DFT results

crystal  symmetry  case  method  remark  surface energy [J/m2]
Na₂HgGe(100) surface  Cmcm, No. 63  -  r2SCAN+rVV10  -  0.5
MgY₂Au(110) surface  P4/mmm, No. 123  12.9 Å film  mBEEF  doubtful: it includes the strain energy of another functional's geometry  1.0
CsAuTe  R-3  (10-11) surface  r2SCAN+rVV10  -  0.2
TeSeO(100) surface  P2₁/m, No. 11  terminated by Se over O  r2SCAN+rVV10  -  0.2
Zn3Sn2O7  Cmc21  (110) surface, ending in O over Zn  r2SCAN meta-GGA  -  1.5
Ca₂MnF₆(0001) surface  P3̄m1, No. 164  -  r2SCAN+U  -  0.5
Cu₂NiSi(310) surface  Cmce, No. 64  no spin  r2SCAN meta-GGA  -  1.6
Cs₂TeO₄ (cesium tellurate)  Pnma, No. 62  (001)-oriented surface, terminated by Cs over 2 O  r2SCAN meta-GGA  -  0.2